| formula | symmetry | method | spin moment of uranium [μ_B] |
|---|---|---|---|
| tetragonal UB4 | No. 127 | LAK | 1.98 |